Simulation summary

r²SCAN+rVV10 gives rhombohedral SnAg4 in No. 166 a spin polarization of the current (negative for minority spin) of 0.00 %, an rms electron velocity at the Fermi level of 13.17 10⁵ m/s, a minimum plasma frequency over all directions of 7.56 eV, a ρλ figure of merit of 10.2 10⁻¹⁶ Ω m², a minimum ρλ over the transport axes of 9.5 10⁻¹⁶ Ω m² and a resistivity–mean free path product along the least favorable axis of 11.8 10⁻¹⁶ Ω m².

DFT-r2SCAN predicts that orthorhombic Hf3C2N in No. 71 has a spin polarization of the current (negative for minority spin) of 0.00 %, a minimum plasma frequency over all directions of 5.58 eV, a maximum plasma frequency over all directions of 6.11 eV, a ρλ figure of merit of 14.1 10⁻¹⁶ Ω m², a minimum ρλ over the transport axes of 13.0 10⁻¹⁶ Ω m² and a resistivity–mean free path product along the least favorable axis of 14.9 10⁻¹⁶ Ω m².